Computed values

crystal, space group, method, result
Li2TlAsCl6, R-3, MACE-MPA-0 (machine-learned potential), "unit cell volume (hexagonal axes, 30 atoms) 841.4 Å³"
EuIr2Sb2, P4/nmm, r2SCAN, unit cell volume 216.0 Å³; number of formula units Z 2; volume per atom 21.60 Å³